Simulation summary

With HSE06, we obtain for NaGaGeO4 (Pnma) (carriers: electrons) a min[E_CB2(k) − E_CB1(k)] for k near the CBM (HSE06) of 1.63 eV and a smallest HSE06 direct gap between the first and second conduction bands near the band edge (up to 5 eV) of 1.63 eV.